Computed values

SevenNet-0 (machine-learned potential) gives Hf2IrPd (C2/m) a cell volume V (Z = 4) of 297.6 Å³.
GGA-PBE gives BaTiO<sub>2</sub>S (P4/mmm, #123) a conventional cell volume (Z = 1) of 82.09 Å³.